Simulation summary

Task: estimate the PET-OMAD-S (machine-learned potential) result for 4H-ZnS (P6₃mc).
Answer: volume of the conventional unit cell (Z = 4) 153.8 Å³

Task: estimate the DFT (PBEsol) result for InGa₅BSb₇ (R3m).
Answer: volume of the conventional unit cell (hexagonal axes) 1167 Å³ and number of formula units Z 3

Task: estimate the r2SCAN meta-GGA result for Y5Tl4In (P4/mmm).
Answer: volume of the conventional unit cell 269.5 Å³ and number of atoms in the cell 10

Q: What does DFT-LDA give for Bi₂Sb₂Se₃Te₃ (R3m)?
A: The volume of the conventional unit cell (hexagonal axes) is 878.8 Å³ and the number of atoms in the cell is 30.

Q: What does r2SCAN meta-GGA give for SnPbTi2O6 (I4mm)?
A: The volume of the conventional unit cell is 265.7 Å³ and the number of formula units Z is 2.

Q: What does r2SCAN meta-GGA give for HoAuPb (F4̄3m)?
A: The volume of the conventional unit cell (12 atoms) is 308.4 Å³ and the volume per atom is 25.70 Å³.

Task: estimate the DFT (PBEsol) result for DyFe4Si2 (P42/mnm).
Answer: volume of the conventional unit cell 179.2 Å³, number of formula units Z 2 and volume per atom 12.80 Å³

Q: What does DFT (PBEsol) give for TiGeO₄ (I4₁/a)?
A: The volume of the conventional unit cell is 225.3 Å³ and the number of atoms in the cell is 24.

Task: estimate the r2SCAN meta-GGA result for Ca₂InN (Cmcm).
Answer: volume of the conventional unit cell (Z = 4) 351.7 Å³

Q: What does DFT (PBEsol) give for Fe₇Ge (I4/mmm)?
A: The volume of the conventional unit cell (Z = 2) is 181.0 Å³.

Q: What does r2SCAN meta-GGA give for Ba₅Pd₃H₂ (C2/m)?
A: The volume of the conventional unit cell (20 atoms) is 621.6 Å³.

Q: What does r2SCAN meta-GGA give for HoTi2Ga4 (I4/mmm)?
A: The volume of the conventional unit cell (Z = 2) is 245.4 Å³.

Task: estimate the r2SCAN+D3(BJ) result for BaMnAs (P4/nmm) (remark: doubtful: it relaxed to a cell whose proportions differ from the given one's by over 8%).
Answer: volume of the conventional unit cell 178.7 Å³, number of formula units Z 2 and volume per atom 29.79 Å³

Task: estimate the rSCAN result for ScAlGe (Cmcm).
Answer: volume of the conventional unit cell 214.5 Å³ and number of formula units Z 4

Q: What does MACE-MPA-0 (machine-learned potential) give for SrNi₄Ga₂ (I4/mcm)?
A: The volume of the conventional unit cell (28 atoms) is 431.4 Å³ and the volume per atom is 15.41 Å³.

Task: estimate the r2SCAN meta-GGA result for MnSn₂ (I4/mcm).
Answer: volume of the conventional unit cell 252.8 Å³, number of formula units Z 4 and volume per atom 21.07 Å³

Task: estimate the DFT (PBEsol) result for PbS (P6₃mc).
Answer: volume of the conventional unit cell 104.8 Å³ and number of atoms in the cell 4

Task: estimate the r2SCAN+rVV10 result for SnGeSe2 (Pmc21).
Answer: volume of the conventional unit cell 202.4 Å³, number of atoms in the cell 8 and volume per atom 25.30 Å³

Q: What does r2SCAN+rVV10 give for LaPr₂AlN₄ (Ima2)?
A: The volume of the conventional unit cell (32 atoms) is 527.7 Å³ and the volume per atom is 16.49 Å³.

Q: What does rVV10 give for SnHfSSe₃ (P3m1)?
A: The volume of the conventional unit cell is 153.4 Å³, the number of formula units Z is 1 and the volume per atom is 25.57 Å³.

Q: What does MACE-MPA-0+D3(BJ) (machine-learned potential) give for Hf₂ZrSe₆ (C2/m)?
A: The volume of the conventional unit cell is 434.0 Å³ and the number of formula units Z is 2.

Q: What does r2SCAN meta-GGA give for BaIr2B2 (I4/mmm)?
A: The volume of the conventional unit cell is 177.5 Å³ and the number of formula units Z is 2.

Q: What does r2SCAN+U give for Sr2FeTiO6 (R-3m)?
A: The volume of the conventional unit cell (hexagonal axes) is 700.8 Å³ and the number of atoms in the cell is 60.

Task: estimate the r2SCAN+D4 result for Hf₂Te₁₁ (C2/m).
Answer: volume of the conventional unit cell 897.3 Å³, number of formula units Z 2 and volume per atom 34.51 Å³

Task: estimate the SevenNet-l3i5 (machine-learned potential) result for ZrO₂ (Pca2₁).
Answer: volume of the conventional unit cell 141.7 Å³ and number of formula units Z 4

Q: What does PET-OMAD-S (machine-learned potential) give for Pb7Sn3 (C2/m)?
A: The volume of the conventional unit cell is 578.4 Å³ and the number of atoms in the cell is 20.

Q: What does r2SCAN meta-GGA give for Mo₂O₃ (R3̄c)?
A: The volume of the conventional unit cell (hexagonal axes, Z = 6) is 313.4 Å³.

Q: What does r2SCAN meta-GGA give for AgZn2AlSe4 (I-42m)?
A: The volume of the conventional unit cell (Z = 2) is 378.6 Å³ and the volume per atom is 23.66 Å³.

Q: What does r2SCAN meta-GGA give for TiTeSe₄O₁₂ (P1̄)?
A: The volume of the conventional unit cell (Z = 1) is 271.3 Å³.

Task: estimate the HSE06 hybrid DFT result for Hf₂IrCuGe₂ (I4̄2d).
Answer: volume of the conventional unit cell (Z = 4) 436.8 Å³ and volume per atom 18.20 Å³

Task: estimate the r2SCAN meta-GGA result for MgHgZnCdTe₄ (Cm).
Answer: volume of the conventional unit cell (16 atoms) 531.7 Å³ and volume per atom 33.23 Å³

Q: What does r2SCAN+rVV10 give for SbSeBr (Pnma)?
A: The volume of the conventional unit cell is 346.9 Å³ and the number of atoms in the cell is 12.